| Formula | Symmetry | Method | HSE06 valence-band-edge Rashba constant [eV Å] | HSE06 overall share of conduction-band-edge spins along a single axis [%] | E_g^dir − E_g (HSE06+SOC) [eV] | Overall weight of one spin axis in the VB-edge spin texture with the HSE06 hybrid functional [%] | HSE06 VBM valley splitting [meV] |
|---|---|---|---|---|---|---|---|
| As4 Cu6 Hg3 S12 | R3, #146 | HSE06 with spin-orbit coupling | 0.06 | 50 | 0.00 | 41 | 0.000 |